DFT results

When BiPd6Ce [No. 123] is calculated with DFT (r2SCAN), the mean Ce Bader volume is 16.6 Å³, the mean Pd Bader volume is 17.2 Å³ and the mean Bi Bader volume is 19.6 Å³.
When AgCrTi [No. 129] is calculated with DFT (r2SCAN), the spectral extent of optical hyperbolicity is 0.00 eV and the average interband contribution to Im(ε) in the 800–2500 nm range is 46.
We ran DFT (r2SCAN) on InZrHf2 [No. 139] and found that its average interband contribution to Im(ε) in the 800–2500 nm range is 40.
When rubidium tantalate (RbTaO3) [No. 160] is calculated with hybrid DFT (HSE06), the theoretical direct band gap is 4.66 eV, the theoretical E_g (with SOC) is 3.91 eV, the density is 7.88 g cm⁻³ and the signed distance to the hull of all other phases (positive above) is 59 meV/atom.
When famatinite (Cu3SbS4) is calculated with DFT (r2SCAN), the theoretical E_g (with SOC) is 0.00 eV. In the lab, Cu3SbS4 (I-42m) shows a band gap of 0.74 eV (famatinite, 298 K).
When manganese diboride (MnB2) [No. 191] is calculated with DFT (r2SCAN) (remark: not the ground state; doubtful), the E_form is -0.27 eV atom⁻¹. Experiment gives it a formation enthalpy of -94.14 kJ/mol (298 K).
When CdSc2 [No. 194] is calculated with hybrid DFT (HSE06), the lowest optical phonon frequency at Γ (imaginary shown as negative) is 83.71 cm⁻¹.
We ran r2SCAN+D3(BJ) on PdPtTe3Se [No. 156] and found that its lattice constant a is 3.984 angstrom, its lattice constant c is 10.18 angstrom, its density is 9.058 g cm⁻³, its average nearest-neighbor distance is 2.657 angstrom and its average interlayer spacing is 10.18 angstrom.
We ran DFT (r2SCAN) on LiSr5Ag5Mn(AsO4)6 [P1] and found that its density is 5.11 g cm⁻³, its signed distance to the hull of all other phases (positive above) is 59 meV/atom and its atomization energy per atom is 4.52 eV atom⁻¹.
When LiCsS [No. 194] is calculated with DFT (r2SCAN), the harmonic mean of the directional hole effective masses is 0.997 m_e.
When Rb3BeF5 [I4/mcm] is calculated with DFT (r2SCAN), the basal-plane hole effective mass is 3.3 m_e and the c-axis hole effective mass is 8.1 m_e.
When TaZr2Se6 [P-3m1] is calculated with HSE06+D3(BJ), the density of states within about 0.2 eV of the Fermi energy is 0.266 states/eV per atom.
When Ag3SeF8 [No. 21] is calculated with DFT (r2SCAN) (remark: has imaginary modes; without LO-TO splitting), the top zone-centre optical mode is 507 cm⁻¹.
When Pa2C2S [No. 15] is calculated with hybrid DFT (HSE06), the highest Pa on-site moment magnitude within atom-centered spheres is 0.38 μB.
When UHBr2 [No. 194] is calculated with r2SCAN+rVV10, the mean U Bader volume is 20.4 Å³, the mean H Bader volume is 7.4 Å³ and the mean Br Bader volume is 34.0 Å³.
We ran MACE-MPA-0 (machine-learned potential) on GaCoMn [No. 107] and found that its mean atomic volume is 12.6 Å³/atom.
We ran r2SCAN+rVV10 on the (100) surface plane of C20H44Li2N4 [No. 2] (terminated by H (out of 3 H) over 2 H (out of 3 H) and CH) and found that its shift of the outer H atoms toward the vacuum, relative to the slab midplane is 0.01 angstrom.
We ran DFT (LDA) on WNb2S4Se2 [P3m1] and found that its density of states within about 0.2 eV of the Fermi energy is 0.659 states/eV per atom.
We ran DFT (r2SCAN) on Mg6ScY5 [No. 65] and found that its volume magnetization μ_0M is 0.011 T and its DOS spin polarization at E_F is -3 %.
When Bi2SnHf6 [No. 189] (+3% [0001] uniaxial strain) is calculated with TM, the density of states within about 0.2 eV of the Fermi energy is 0.376 states/eV per atom.
When AuHf [No. 129] is calculated with DFT (r2SCAN), the 5d-projected electron count per Hf site in the occupied bands is 3.1, the occupied Hf 5d band centre relative to E_F is -2.12 eV, the 5d-projected electron count per Au site in the occupied bands is 9.5 and the occupied Au 5d band centre relative to E_F is -5.27 eV.
When Ti2WMoSi2Ge6 [No. 5] is calculated with rev-vdW-DF2, the theoretical band gap E_g is 0.00 eV.
We ran DFT (r2SCAN) on Pd14Y5 [No. 2] and found that its density is 9.45 g cm⁻³, its signed distance to the hull of all other phases (positive above) is 38 meV/atom, its atomization energy per atom is 4.95 eV atom⁻¹ and its DOS at the Fermi level is 0.29 per eV per atom.
We ran DFT (r2SCAN) on Fe5As [No. 65] and found that its unscreened plasma energy of the conduction electrons is 4.89 eV, its smallest eigenvalue of the unscreened plasma frequency tensor is 4.38 eV, its energy of the lowest plasmon mode is 18.37 eV, its −ε_1/ε_2 at 633 nm is 0.21, its absorptance averaged over the solar spectrum in the opaque limit is 38 % and its luminous transmittance T_lum for a 10 nm thin film is 24 %.